When monoclinic Ba₆AsS₂I₃ (space group C2/m) is calculated with HSE06, the calculated band gap with SOC is 0.00 eV.
When NiIr3 (space group P4/mmm) is calculated with r2SCAN, the calculated band gap with SOC is 0.00 eV.
When tetragonal ThScCBi (space group P4/nmm) is calculated with HSE06, the calculated band gap with SOC is 0.00 eV.
When tetragonal Ir₃FeTi₄ (space group I4/mmm) is calculated with r2SCAN, the calculated band gap with SOC is 0.00 eV.
When a substitutionally disordered alloy of As₂S₁.₈₇₅Se₁.₁₂₅ (space group P2₁/c) is calculated with HSE06, the calculated band gap with SOC is 2.36 eV, the calculated lowest direct bandgap is 2.69 eV and the calculated bandgap bowing coefficient b is 0.35 eV.
When BiCu2F8 (space group I222) is calculated with r2SCAN+U, the calculated band gap with SOC is 0.00 eV.
We ran r2SCANh on triclinic SnBe₈Ge₇As₄P₁₂ (space group P1) and found that its calculated band gap with SOC is 1.47 eV, its theoretical density is 3.90 g cm⁻³ and its formation energy with respect to competing phases is 15 meV atom⁻¹.